First-principles data

With r2SCAN meta-GGA, we obtain for Eu3Pb7 (No. 65) a net magnetic moment per f.u. of 0.00 μ_B.
With HSE12s, we obtain for Co3Fe2Ni2Pt (No. 25) (remark: doubtful: the cell isn't fully relaxed; another spin order may be lower) a total magnetic moment of 16.17 μB/formula unit.
With r²SCAN+rVV10, we obtain for Cs2S5Sn2 (No. 121) a net moment per formula unit of 0.00 μB.
With r²SCAN+rVV10, we obtain for AuPrSb2 (No. 129) (remark: 4f moments left out) a total magnetic moment of 0.00 μB per formula unit.
Calculations on Ca3HfMn2O9 (P-3m1) with PBEsol+SOC yield a net magnetic moment per f.u. of 0.00 μ_B.
Calculations on F64H16Na16Pt7Ti (No. 12) with r2SCAN meta-GGA yield a magnetic moment of 0.00 μB per formula unit.
Calculations on O4SnV (No. 65) with r2SCAN meta-GGA yield a magnetic moment of 1.00 μB per formula unit.
With r2SCAN meta-GGA, we obtain for W3ReSi8 (P4/mmm) a total magnetic moment of 0.00 μB/formula unit.
With r²SCAN+U, we obtain for F6FeZr (No. 71) a net moment per formula unit of 0.00 μB.
With r2SCAN meta-GGA, we obtain for Ba2H5NaRu (No. 107) a total spin moment per formula unit of 0.00 μB.
Calculations on Co4FePr (No. 187) with r2SCAN meta-GGA (remark: 4f moments left out) yield a total spin moment of 9.08 μB/formula unit.
With DFT (PBEsol), we obtain for Co3GeRuSi3 (No. 146) (remark: another spin order may be lower) a total spin moment per formula unit of 0.88 μB.
Calculations on Li2Ge3SiTe5 (P3m1) with r²SCAN+rVV10 yield a net moment of 0.00 μB/formula unit.
Calculations on magnesium sulfite (No. 148) with r2SCAN meta-GGA yield a net magnetic moment per f.u. of 0.00 μ_B.
With r2SCAN meta-GGA, we obtain for Ca2Cu3 (Cmce) a magnetic moment per formula unit of 0.00 μB.
Calculations on Ca2Hf3O8 (No. 12) with r2SCAN meta-GGA yield a net magnetic moment of 0.00 μB/formula unit.
With r2SCAN meta-GGA, we obtain for BiCu5Y12 (No. 71) a total moment μ_tot of 0.00 μB per formula unit.
Calculations on Si2O3(OH)2·3H2O (P1) with r2SCAN meta-GGA yield a total spin moment of 0.00 μB/formula unit.
With PBEsol+SOC, we obtain for MnPd2 (No. 12) (remark: not the ground state) a magnetic moment of 4.54 μB per formula unit.
Calculations on CaO6PdTe (No. 163) with r2SCAN meta-GGA yield a net magnetic moment per f.u. of 0.00 μ_B.
Calculations on C15 NaPt2 (Fd-3m) with r2SCAN meta-GGA yield a net magnetic moment of 0.00 μB per formula unit.
Calculations on Ag2Co2O6Te (No. 12) with EV93 (remark: another spin order may be lower) yield a total magnetic moment of 6.00 μB per formula unit.
Calculations on Ga2HfSe4 (No. 160) with r2SCAN meta-GGA yield a total spin moment of 0.00 μB/formula unit.
Calculations on CdI2-type silicon disulfide with optB86b-vdW yield a total spin moment of 0.00 μB/formula unit.